- Y3Bi2Sb [#164], 121Sb Mössbauer spectrum: r2SCAN+rVV10 Sb Mössbauer isomer shift with respect to InSb 1.51 mm/s, quadrupolar coupling constant at the Sb nucleus 0.23 mm/s, zz component of the Sb electric-field-gradient tensor in its principal axis system -0.53 ×10²¹ V/m², (Vxx − Vyy)/Vzz at the Sb site 0.00
- RbLiCuBr4 [#2]: r2SCAN+U+rVV10 computed bandgap energy 1.0 eV
- Sr3Pt2Ga4 [#12]: r²SCAN bandwidth of hyperbolic dispersion 0.00 eV, mean imaginary part of the interband dielectric function from 800 to 2500 nm 29
- HfAuCuZn [#216], (110) surface, thickness t = 8.9 Å: r²SCAN computed bandgap energy 0.0 eV